Calculated properties

* Hf2Pd3Ag (P4mm, tetragonal): r2SCAN minimum hafnium–palladium bond distance d_min 2.74 Å, distance between nearest palladium atoms 2.82 Å, minimum palladium–silver bond distance d_min 2.84 Å
* C8H9NO2S (P-1, triclinic): r²SCAN+rVV10 minimum hydrogen–nitrogen bond distance d_min 1.04 Å, minimum carbon–hydrogen bond distance d_min 1.08 Å, minimum carbon–oxygen bond distance d_min 1.25 Å, distance between nearest carbon atoms 1.38 Å, minimum carbon–sulfur bond distance d_min 1.76 Å
* LiUS2 (R-3m, rhombohedral): r2SCAN minimum lithium–sulfur bond distance d_min 2.73 Å, minimum uranium–sulfur bond distance d_min 2.79 Å
* CsRuH2Cl8 (C2/m, monoclinic): r²SCAN+rVV10 minimum hydrogen–chlorine bond distance d_min 1.32 Å, minimum ruthenium–chlorine bond distance d_min 2.30 Å, minimum cesium–chlorine bond distance d_min 3.42 Å
* Co2Se (Cmcm): r²SCAN+rVV10 distance between nearest cobalt atoms 2.33 Å, minimum cobalt–selenium bond distance d_min 2.35 Å
* C8H14O10 (P2_1/c, monoclinic): r²SCAN+rVV10 minimum hydrogen–oxygen bond distance d_min 0.98 Å, minimum carbon–hydrogen bond distance d_min 1.09 Å, minimum carbon–oxygen bond distance d_min 1.22 Å
* Pd2Bi (Cmc2_1, orthorhombic): r2SCAN minimum palladium–bismuth bond distance d_min 2.72 Å
* MoNi5Pt6 (Immm, orthorhombic): r2SCAN minimum nickel–platinum bond distance d_min 2.61 Å, minimum molybdenum–nickel bond distance d_min 2.65 Å
* Ba2Cu2P2Te2O13 (C2/c): r2SCAN minimum phosphorus–oxygen bond distance d_min 1.52 Å, minimum tellurium–oxygen bond distance d_min 1.87 Å, minimum copper–oxygen bond distance d_min 1.92 Å, minimum barium–oxygen bond distance d_min 2.71 Å
* In2TeSe2 (C2/m, monoclinic): r²SCAN+rVV10 minimum indium–selenium bond distance d_min 2.55 Å, minimum indium–tellurium bond distance d_min 2.85 Å
* Ba2Sc2Sb2As (I4/mmm, tetragonal): r²SCAN+rVV10 minimum scandium–arsenic bond distance d_min 2.52 Å, minimum barium–arsenic bond distance d_min 3.11 Å, minimum scandium–antimony bond distance d_min 3.25 Å
* CaLa4Sn15 (P4/mmm, tetragonal): r2SCAN minimum calcium–tin bond distance d_min 3.34 Å, distance between nearest tin atoms 3.34 Å, minimum lanthanum–tin bond distance d_min 3.38 Å
* Fe7Ge4 (P-6m2, hexagonal): r2SCAN minimum iron–germanium bond distance d_min 2.36 Å, distance between nearest iron atoms 2.48 Å
* EuP6N12H4 (Fmm2, orthorhombic): r2SCAN minimum nitrogen–hydrogen bond distance d_min 1.02 Å, minimum phosphorus–nitrogen bond distance d_min 1.59 Å, minimum europium–nitrogen bond distance d_min 2.63 Å
* Sr2Mn12P7 (P-6, hexagonal): r2SCAN minimum manganese–phosphorus bond distance d_min 2.33 Å, minimum strontium–phosphorus bond distance d_min 3.04 Å
* ordered Ta0.25Nb0.75V2 (P3m1, trigonal): r2SCAN distance between nearest vanadium atoms 2.50 Å, minimum niobium–vanadium bond distance d_min 2.89 Å, minimum tantalum–vanadium bond distance d_min 2.90 Å